DFT results

When KCOF3 (space group P21/c) is calculated with HSE06+D3, the volume of the unit cell is 331.0 Å³ and the number of formula units Z is 4. We ran r2SCAN on lutetium tetraboride (space group P4/mbm, No. 127) and found that its volume of the unit cell is 195.0 Å³ and its number of formula units Z is 4. We ran r2SCANh on RaCa7W8O32 (space group C2) and found that its cell volume is 1300 Å³ and its number of formula units Z is 2. When Al1 Ga14 In1 (space group Amm2, No. 38) is calculated with r2SCAN, the conventional cell volume is 585.0 Å³ and the number of formula units Z is 2. When ordered Ge0.75Si0.25 (space group P-4m2, No. 115) is calculated with r2SCANh, the unit cell volume is 87.52 Å³ and the number of atoms in the cell is 4. When Br3 H1 Y1 (space group P2/c, No. 13) is calculated with r2SCAN+rVV10, the cell volume (20 atoms) is 645.8 Å³ and the volume per atom is 32.29 Å³. We ran PET-MAD-S 1.6 (machine-learned potential) on FeB-type YPt and found that its unit cell volume (8 atoms) is 176.3 Å³ and its volume per atom is 22.04 Å³. When YSc2In3Te6 (space group C2/m) is calculated with r2SCAN, the conventional cell volume is 767.2 Å³ and the number of formula units Z is 2. When Hf1 S5 Se1 Zr2 (space group P3m1, No. 156) is calculated with r2SCAN+D3(BJ), the unit-cell volume is 207.6 Å³, the number of atoms in the cell is 9 and the volume per atom is 23.07 Å³. When Mg3 Ni1 O4 (space group Cmmm, No. 65) is calculated with HSE06, the unit-cell volume is 147.4 Å³ and the number of formula units Z is 2. When Br4 Cd1 Ge1 (space group C2/m, No. 12) is calculated with rev-vdW-DF2, the volume of the unit cell (Z = 2) is 352.1 Å³. When As1 Bi3 I4 Sr8 (space group R-3m, No. 166) is calculated with r2SCAN+rVV10, the volume of the conventional unit cell (hexagonal axes) is 1875 Å³ and the number of formula units Z is 3. We ran optB88-vdW on Au1 F6 I1 (space group Immm, No. 71) and found that its volume of the conventional unit cell is 354.8 Å³ and its number of atoms in the cell is 16. We ran HSE06 on Cd1 Pb5 Se3 Te3 (space group P3m1, No. 156) and found that its volume of the unit cell (12 atoms) is 367.7 Å³. We ran PBEsol on Au1 C2 Rb1 (space group P4/mmm, No. 123) and found that its unit cell volume is 102.9 Å³, its number of atoms in the cell is 4 and its volume per atom is 25.72 Å³. We ran r2SCAN+rVV10 on Cl16 Sc1 Ti6 (space group P-3m1, No. 164) and found that its unit cell volume (23 atoms) is 484.2 Å³. We ran HSE06 on Sr9PN5 (space group Cm) and found that its cell volume V (Z = 2) is 698.8 Å³ and its volume per atom is 23.29 Å³. We ran r2SCAN on As1 B2 In1 N1 P1 (space group Pm, No. 6) and found that its unit cell volume (12 atoms) is 165.9 Å³. When Al1 B8 Ti5 (space group P6_3/mmc, No. 194) is calculated with r2SCAN, the unit-cell volume is 273.3 Å³, the number of atoms in the cell is 28 and the volume per atom is 9.760 Å³. When Bi2SbAs5Te6 (space group Pm) is calculated with PBEsol, the unit cell volume (14 atoms) is 390.3 Å³ and the volume per atom is 27.88 Å³. We ran r2SCAN on Am1 F8 Fr2 (space group I4/mmm, No. 139) and found that its volume of the unit cell (Z = 2) is 582.6 Å³ and its volume per atom is 26.48 Å³. When wurtzite MgTe (space group P63mc) is calculated with OFR2, the conventional cell volume is 131.8 Å³ and the number of formula units Z is 2. We ran r2SCAN+D4 on Al1 Si1 Te3 (space group P-31m, No. 162) and found that its cell volume (10 atoms) is 293.9 Å³. We ran HSE06 on CdSc2InN (space group P4/mmm) and found that its unit cell volume (5 atoms) is 91.29 Å³.